{"formula": "tetragonal Y4CN2", "sg": "P4_122, No. 91", "xc": "r²SCAN+rVV10", "conventional cell volume [Å³]": 500.1, "number of atoms in the cell": 28}
{"formula": "Sc5HfN5", "sg": "C2/m", "xc": "MACE-MPA-0 (machine-learned potential)", "cell volume (Z = 2) [Å³]": 276.4}
{"formula": "monoclinic YBC", "sg": "C2/m, No. 12", "xc": "r²SCAN+rVV10", "unit cell volume [Å³]": 166.3, "number of atoms in the cell": 12}
{"formula": "cubic Am4As3P", "sg": "Pm-3m, No. 221", "xc": "PBEsol", "cell volume V (8 atoms) [Å³]": 192.0, "volume per atom [Å³]": 24.00}
{"formula": "hexagonal Y3Mg3PdAu2", "sg": "P-62m, No. 189", "xc": "r2SCAN", "cell volume [Å³]": 201.1, "number of formula units Z": 1}
{"formula": "Mg3MoO6", "sg": "R3", "xc": "r²SCAN+rVV10", "unit cell volume (hexagonal axes, Z = 3) [Å³]": 311.4}
{"formula": "tetragonal YScCd", "sg": "I4mm, No. 107", "xc": "SevenNet-l3i5 (machine-learned potential)", "unit cell volume (6 atoms) [Å³]": 153.2}
{"formula": "Heusler TiRu2Al", "xc": "mBEEF", "volume of the conventional unit cell (16 atoms) [Å³]": 219.2}
{"formula": "NiCo2SnO6", "sg": "R3", "xc": "r²SCAN+U+rVV10", "unit-cell volume (hexagonal axes, 30 atoms) [Å³]": 290.4}
{"formula": "hexagonal TaNbP2", "sg": "P-6m2, No. 187", "xc": "PBEsol", "volume of the conventional unit cell [Å³]": 62.14, "number of atoms in the cell": 4}
{"formula": "Nb2Mo2MnBeAlSi", "sg": "P4/mbm", "xc": "r2SCAN", "unit-cell volume [Å³]": 461.8, "number of atoms in the cell": 32, "volume per atom [Å³]": 14.43}
{"formula": "orthorhombic HoY7O12", "sg": "I2_12_12_1, No. 24", "xc": "r2SCAN", "unit cell volume (Z = 4) [Å³]": 1191}
{"formula": "monoclinic C4H10N4O2", "sg": "P2_1/c, No. 14", "xc": "PET-MAD-S 1.6+D3(BJ) (machine-learned potential)", "volume of the unit cell [Å³]": 317.6, "number of formula units Z": 2}
{"formula": "MnGe2O5", "sg": "P-1", "xc": "MACE-MPA-0 (machine-learned potential)", "remark": "not the ground state", "unit cell volume (Z = 2) [Å³]": 179.3}
{"formula": "(S4)(PF6)2", "sg": "P-1", "xc": "r2SCAN", "cell volume [Å³]": 297.0, "number of atoms in the cell": 18}
{"formula": "tetragonal Yb2Ru3Ga10", "sg": "P4/mbm, No. 127", "xc": "r2SCAN", "conventional cell volume [Å³]": 494.1, "number of atoms in the cell": 30, "volume per atom [Å³]": 16.47}